Simulation summary

r2SCAN gives LaTaAsO in P4/nmm a distance to the convex hull of 52 meV per atom, an E_coh of 6.46 eV atom⁻¹, an electronic density of states at the Fermi level N(EF) of 0.43 per eV per atom, a γ_band of 4.08 mJ/(mol K²), a density of 8.76 g/cm^3 and a formation energy with SOC of -2.063 eV atom⁻¹.